Ta2V3Si (P63/mmc) / r2SCAN / color coordinate L* 81 / CIE a* 3 / b* coordinate in CIELAB colour space 1 / chroma C* 3
Ba6Au3Sb2As (C2/m), C2/m atomic arrangement / PBEsol / volume per atom 32 Å³/atom
ordered Nb3Te0.5S0.5 (P-3), (3,3) superlattice / r2SCAN+SOC / formation energy from the elements -0.2 eV per atom
Sc2Se (P-3m1) / r2SCAN / Sc 3d orbital occupancy per atom 1.9 / normalized first moment of the occupied Sc 3d projected density of states about E_F -1.89 eV / Se 4p orbital occupancy per atom 4.7 / normalized first moment of the occupied Se 4p projected density of states about E_F -4.89 eV
CsKInBi (R3m) / HSE12 / theoretical bandgap 0.7 eV
KTlCa2F8 (Pmmm) / r2SCAN / energy above the convex hull 50 meV per atom / cohesive energy E_c 4.46 eV per atom / crystal density 4.59 g/cm^3 / ΔE_f with SOC -3.269 eV per atom
AlCr4S8 (F-43m) / r2SCAN / average Bader volume per Al atom 5.5 Å3 / average Bader volume per Cr atom 9.5 Å3 / average Bader volume per S atom 24.7 Å3
PtSn (Pnma) / r2SCAN / average interband contribution to Im(ε) in the 800–2500 nm range 29
MgMnVS4 (Imm2), at a temperature of 300 K / r2SCAN (remark: metallic, and in good metals electrons carry most of the heat; the lattice part leaves out scattering by electrons, so may be too high) / phononic part of the thermal conductivity 5.1 W/m·K / isotope-pure lattice thermal conductivity (LTC) 5.1 W/m·K / κ_L at 100 nm grain size 3.1 W/m·K / phonon thermal diffusivity 2.6 mm²/s / C_V 1.94 MJ/(m³ K) / heat-capacity-weighted mean anharmonic linewidth relative to frequency (%) 1.7
MgRhF6 (P312) / r2SCAN / maximum local spin magnetic moment μ_spin within a sphere 0.57 Bohr magnetons
BaCuPF (P4/nmm) / HSE06 / elastic modulus C33 91.70 GPa / elastic modulus C44 42.04 GPa / Hill-averaged Poisson ratio 0.268 / polycrystalline longitudinal sound velocity 4.527 km/s / polycrystalline transverse sound velocity 2.548 km/s / Debye characteristic temperature from elastic data 313.7 K
BaSrMnS3 (Pnma), at a temperature of 300 K / r2SCAN+rVV10 / median mean free path of heat-carrying phonons 32 nm / median v_g of heat-carrying phonons 2.4 km/s / median lifetime of heat-carrying phonons 12 ps
Lu(SeO3)F (P21/m), p-type transport / HSE06 + SOC / highest power factor normalised by the relaxation time at 300 K 16 ×10¹⁰ W/(m K² s) / highest power factor normalised by the relaxation time at 600 K 32 ×10¹⁰ W/(m K² s) / highest power factor normalised by the relaxation time at 900 K 44 ×10¹⁰ W/(m K² s)
LaRu2Sb2 (I4/mmm) / PBEsol+DMFT / largest long-lived d-shell local moment in the paramagnetic state 0.058 Bohr magnetons / highest instantaneous on-site magnetic moment of the d electrons 1.443 Bohr magnetons / effective mass enhancement 1.107
Ca3NAs (P63/mmc) / r2SCAN / lowest optical phonon frequency at Γ (imaginary shown as negative) 24.18 cm⁻¹
C12H12Cl4N10Zn (P-1) / r2SCAN+rVV10 / main component V_zz of the EFG tensor at Zn -2.25 ×10²¹ V/m² / electric field gradient asymmetry η at the zinc nucleus 0.71 / magnitude of the Zn quadrupole coupling constant 6.64 MHz / position of the highest-frequency peak in the zinc NQR spectrum 1.84 MHz